Computed values

B2 WMo by EAM (force field) -> unit cell volume 31.80 Å³, number of formula units Z 1
NiSc2SbO6 [I212121] by r2SCAN+U+rVV10 -> cell volume 959.2 Å³, number of formula units Z 8